Calculations on monoclinic Tl<sub>2</sub>KBrF<sub>2</sub> [P2<sub>1</sub>/m] with r2SCAN+rVV10 shifted to the HSE06 gap yield a threshold energy for direct absorption of 1 per micrometer of 3.80 eV, a calculated absorption onset energy minus bandgap of 0.31 eV, a threshold energy for direct absorption of 10 per micrometer of 4.02 eV, a direct-transition absorption coefficient α(589 nm) of 0.00 per μm and an ideal PCE at 0.5 μm absorber thickness (direct transitions only) of 0.2 %.
Calculations on triclinic C<sub>12</sub>H<sub>14</sub>N<sub>2</sub>OS [P-1] with r2SCAN+SOC yield a spin-orbit-induced spin splitting in the valence band of 0.00 meV, a valence-band spin-splitting constant of 0.00 eV Å, a conduction-electron spin splitting of 0.00 meV and a k-linear conduction-band spin-splitting coefficient of 0.00 eV Å.